Simulation summary

1. hexagonal Y2O3 in P-3m1, Y_i: r2SCAN with HSE06 band edges transition level above valence band (0/-1) 5.58 eV
2. AgZnGaS3 in Cm, Sr on Ag's site: r2SCAN with HSE06 band edges transition level above valence band (+1/0) 1.90 eV, transition level below conduction band (+1/0) 0.03 eV
3. a-TeO2, W_Te, averaged over sites: HSE06 (remark: this method failed its lab check; a learned potential made the glass; the carrier often lies away from the defect) transition level above valence band (+1/-1) 2.39 eV, transition level below conduction band (+1/-1) 1.54 eV, transition level above valence band (+2/-1) 2.52 eV, transition level below conduction band (+2/-1) 1.40 eV
4. WZ InP, Zr_In: DD-RSH-CAM (remark: further charges may be stable) transition level above valence band (+1/0) 1.44 eV, transition level below conduction band (+1/0) 0.10 eV
5. Ca3AsCl3 in Pm-3m, As_i: r2SCAN+rVV10 with HSE06 band edges transition level above valence band (+1/-1) 0.51 eV, transition level below conduction band (+1/-1) 2.22 eV, transition level above valence band (-1/-2) 1.88 eV, transition level below conduction band (-1/-2) 0.85 eV, transition level above valence band (-2/-3) 2.15 eV, transition level below conduction band (-2/-3) 0.57 eV
6. ZnTe in F-43m, N_Te–N_Te pair: r²SCAN (remark: the host may rearrange around N_Te–N_Te(+2)) transition level above valence band (+2/-2) 0.36 eV
7. triclinic Mg2B2O5, O_i: DD-RSH-CAM transition level above valence band (+1/0) 1.81 eV, transition level below conduction band (+1/0) 7.89 eV, transition level above valence band (0/-2) 4.16 eV, transition level below conduction band (0/-2) 5.55 eV
8. Sr2Bi2O2Se3 in C2/m, Bi vacancy: HSE06 transition level above valence band (-1/-3) 0.69 eV, transition level below conduction band (-1/-3) 0.99 eV
9. 2H-MoS2 in P63/mmc, Ga_Mo: r2SCAN+rVV10 with HSE06 band edges (remark: further charges may be stable) transition level above valence band (0/-1) 0.33 eV, transition level below conduction band (0/-1) 1.14 eV
10. Pb2ZrTiO6 in R3m, F_O, on the 9b lattice site at 0.17, 0.83, 0.29: r2SCAN with HSE06 band edges (remark: further charges may be stable) transition level above valence band (+1/0) 3.25 eV, transition level below conduction band (+1/0) 0.63 eV
11. AgAsTeO6 in P-31c, F_O: r2SCAN with HSE06 band edges (remark: further charges may be stable) transition level above valence band (+1/-1) 1.63 eV, transition level below conduction band (+1/-1) 0.48 eV
12. ScWN3 in P21/m, interstitial N: HSE06 (remark: further charges may be stable) transition level above valence band (+3/+1) 1.01 eV, transition level below conduction band (+3/+1) 1.58 eV, transition level above valence band (+1/0) 1.58 eV, transition level below conduction band (+1/0) 1.00 eV, transition level above valence band (0/-1) 2.36 eV, transition level below conduction band (0/-1) 0.22 eV
13. SrHfSi3O9 in P-6c2, V_Sr: r2SCAN with HSE06 band edges (remark: further charges may be stable) transition level above valence band (-1/-2) 1.83 eV, transition level below conduction band (-1/-2) 4.71 eV
14. Mg2Al2Se5 in P-3m1, V_Al: HSE06 (remark: further charges may be stable) transition level above valence band (+1/-1) 0.63 eV, transition level below conduction band (+1/-1) 1.51 eV, transition level above valence band (-1/-3) 1.08 eV, transition level below conduction band (-1/-3) 1.06 eV
15. LuY3O6 in C2, Mg_Lu, Wyckoff site 4c, atomic coordinates 0.25, 0.28, 0.22: r2SCAN with HSE06 band edges transition level above valence band (0/-1) 1.19 eV, transition level below conduction band (0/-1) 4.41 eV
16. Ag2CdSnSe2S2 in Fmm2, F on S's site: DD-RSH-CAM transition level above valence band (+1/-1) 1.09 eV, transition level below conduction band (+1/-1) 0.12 eV